DFT results

ordered Ti7Ta0.5Nb0.5 (space group Amm2) | r2SCAN | total magnetic moment per atom 0.00 Bohr magnetons per atom
CsCrP2Se3S4 (space group C2) | r2SCAN+rVV10 | total magnetic moment per atom 0.00 Bohr magnetons per atom
CrAu4 (space group C2/m), +3% biaxial strain in the (001) plane | HISS | total magnetic moment per atom 0.00 Bohr magnetons per atom
Na2LiIrO4 (space group P2/m) | r2SCAN | total magnetic moment per atom 0.00 Bohr magnetons per atom
Y4Ga12Al (space group Im-3m) | r2SCAN | total magnetic moment per atom 0.00 Bohr magnetons per atom
Nb6NiRh (space group Pm-3) | r2SCAN | total magnetic moment per atom 0.00 Bohr magnetons per atom
TiV5C4 (space group C2/m) | r2SCAN | total magnetic moment per atom 0.04 Bohr magnetons per atom
Rb4IrO4 (space group C2/m), (010) slab, 6.5 Å thick | LDA | total magnetic moment per atom 0.33 Bohr magnetons per atom
Mn4Rh2Cu2N (space group I4/mmm) | r2SCAN | total magnetic moment per atom 0.11 Bohr magnetons per atom
NiSn2O5 (space group P21/m) | r2SCAN+U+rVV10 | total magnetic moment per atom 0.00 Bohr magnetons per atom
Cu3Co(PO4)4 (space group Pm) | r2SCAN | total magnetic moment per atom 0.00 Bohr magnetons per atom
Pb3Sb4O9 (space group R3m) | HSE06 | total magnetic moment per atom 0.00 Bohr magnetons per atom
Cs2NpO4 (cesium neptunate) (space group I4/mmm) | r2SCAN+rVV10 | total magnetic moment per atom 0.00 Bohr magnetons per atom
TiAuIn (space group R3m) | r2SCAN | total magnetic moment per atom 0.00 Bohr magnetons per atom
Ba2Bi (space group I4/mmm) | PBEsol | total magnetic moment per atom 0.00 Bohr magnetons per atom
LaYCuZn (space group P4mm) | r2SCAN | total magnetic moment per atom 0.04 Bohr magnetons per atom
Sr5In2Bi (space group I4/mcm) | r2SCAN | total magnetic moment per atom 0.28 Bohr magnetons per atom
Sr3Cu2Fe2O5S2 (space group I4/mmm) | r2SCAN | total magnetic moment per atom 0.00 Bohr magnetons per atom
Ba3MgNp2O9 (space group C2) | r2SCAN+U | total magnetic moment per atom 0.00 Bohr magnetons per atom
NiGaCrO4 (space group Imma) | r2SCAN+U | total magnetic moment per atom 0.00 Bohr magnetons per atom
Ba3ZrO5 (space group C2) | r2SCAN | total magnetic moment per atom 0.00 Bohr magnetons per atom
SrPa2Se5 (space group I4/mcm) | r2SCAN+rVV10 | total magnetic moment per atom 0.25 Bohr magnetons per atom
PbReF6 (space group R-3) | r2SCAN | total magnetic moment per atom 0.38 Bohr magnetons per atom
Cs2Ac2PaSe6 (space group C2/m) | r2SCAN+rVV10 | total magnetic moment per atom 0.09 Bohr magnetons per atom
TaFe2Ru (space group P4mm) | r2SCAN | total magnetic moment per atom 1.24 Bohr magnetons per atom
C13H9MnNO5 (space group Imma) | r2SCAN+rVV10 | total magnetic moment per atom 0.00 Bohr magnetons per atom
V5Ge3 (space group I4/mcm) | PBE+D3 | total magnetic moment per atom 0.00 Bohr magnetons per atom
Fe7Pd2 (space group P-3m1), on the lattice of Fe7Co2 | SOGGA11 | total magnetic moment per atom 2.14 Bohr magnetons per atom
Zr2Pd3Al (space group P63/mmc) | r2SCAN | total magnetic moment per atom 0.22 Bohr magnetons per atom
ordered MoIn0.5Ga0.5O4 (space group Imm2), at 7.5 GPa | HSE06 | total magnetic moment per atom 0.17 Bohr magnetons per atom
Eu2SiO4 (europium orthosilicate) (space group P21/c) | r2SCAN | total magnetic moment per atom 2.00 Bohr magnetons per atom; vs observed: Eu2SiO4 (orthorhombic, Pnma): saturation moment per atom 1.71 μB (powder, 0 K)
NiAg2In6 (space group P-3m1) | PBEsol | total magnetic moment per atom 0.00 Bohr magnetons per atom